We ran PBE on GaInNSb [Cm, monoclinic] and found that its volume of the conventional unit cell is 166.1 Å³, its number of atoms in the cell is 8 and its volume per atom is 20.76 Å³.
We ran r2SCAN on NbGaSi [Fdd2] and found that its unit cell volume (Z = 8) is 372.7 Å³.
We ran LDA on hcp titanium and found that its volume of the conventional unit cell is 32.18 Å³ and its number of atoms in the cell is 2.
We ran PET-OMAD-S+D3(BJ) (machine-learned potential) on Ga3Se5TeTl3 [Cm, monoclinic] and found that its volume of the unit cell is 632.9 Å³, its number of atoms in the cell is 24 and its volume per atom is 26.37 Å³.
We ran PBEsol on AlBaO6SrTa [F-43m, cubic] and found that its unit cell volume (Z = 4) is 487.2 Å³.
When Pb2SnCdSe4 [Pm] is calculated with MACE-MPA-0 (machine-learned potential), the volume of the unit cell is 265.3 Å³ and the number of atoms in the cell is 8.
When cubic trihafnium tetranitride is calculated with BLYP, the unit-cell volume (Z = 4) is 321.7 Å³ and the volume per atom is 11.49 Å³.
When Ag2HgSiTe4 [I-4, tetragonal] is calculated with r2SCAN+rVV10, the volume of the unit cell is 496.6 Å³ and the number of atoms in the cell is 16.
We ran SevenNet-0 (machine-learned potential) on CoPdSi2W8 [P422, tetragonal] and found that its volume of the unit cell is 178.3 Å³, its number of atoms in the cell is 12 and its volume per atom is 14.86 Å³.
We ran r2SCAN on SrCa3Sn6Ge2P8 [R-3m] and found that its unit cell volume (hexagonal axes) is 1445 Å³ and its number of atoms in the cell is 60.
We ran r2SCAN on Mg2Hf2Nb [I4/mmm] and found that its unit-cell volume (Z = 2) is 213.8 Å³.
We ran r2SCAN on BaSrTe2 [R-3m] and found that its unit-cell volume (hexagonal axes) is 489.5 Å³ and its number of formula units Z is 3.
We ran r2SCANh on CuInMg22Mo8N32 [Cm, monoclinic] and found that its unit-cell volume is 1635 Å³, its number of atoms in the cell is 128 and its volume per atom is 12.77 Å³.
When Cl7K3Mg2 [I4/mmm, tetragonal] is calculated with r2SCAN+rVV10, the cell volume (24 atoms) is 611.0 Å³.
When strontium digermanide [P6/mmm, hexagonal] is calculated with MACE-MPA-0 (machine-learned potential), the conventional cell volume is 80.00 Å³ and the number of formula units Z is 1.
We ran PBEsol on Ta2W [P-1, triclinic] and found that its unit cell volume is 101.4 Å³ and its number of atoms in the cell is 6.
When austenite (elemental iron) is calculated with PBE, the unit cell volume (4 atoms) is 42.11 Å³ and the volume per atom is 10.53 Å³.
When TaNb3O8 [C2/m] is calculated with PBE, the unit cell volume (24 atoms) is 287.6 Å³.
When K3Y2RhO6 [C2/m] is calculated with r2SCAN, the unit cell volume is 354.2 Å³ and the number of formula units Z is 2.
When TaZr2NbO8 [P-4m2] is calculated with PET-OMat-S (machine-learned potential), the unit cell volume is 134.2 Å³ and the number of atoms in the cell is 12.
When GePt2Si [Pmc2_1, orthorhombic] is calculated with PBE, the cell volume is 129.3 Å³, the number of formula units Z is 2 and the volume per atom is 16.16 Å³.
When C12H12Cl2N2Zn [P2_1/m, monoclinic] is calculated with r2SCAN+rVV10, the unit-cell volume is 622.9 Å³ and the number of formula units Z is 2.
We ran PBE+D3(BJ) on GaInSe2 [R3m, rhombohedral] and found that its unit cell volume (hexagonal axes) is 319.6 Å³ and its number of atoms in the cell is 12.
When SrLaNiO4 [I4mm] is calculated with r2SCAN, the volume of the unit cell is 180.6 Å³ and the number of formula units Z is 2.